Computed values

| formula | space group | functional | result |
|---|---|---|---|
| Al4PbSb4S | R3m, No. 160 | WC | unit cell volume (hexagonal axes, Z = 3) 917.1 Å³ |
| Rh3Sr2Sb4 | Fmmm, No. 69 | MACE-MPA-0 (machine-learned potential) | volume of the conventional unit cell 894.8 Å³; number of formula units Z 4; volume per atom 24.86 Å³ |